DFT results

Compound	Symmetry	Functional	Mean interband ε2 from 800 to 2500 nm
TiV₂Cu	P4mm, no. 99	r2SCAN	45
MoPd4	I4/m	r2SCAN	54